First-principles data

[r²SCAN+U] Al1 Ca2 Cr1 O5 in Ima2: theoretical non-polar reference's band gap = 2.39 eV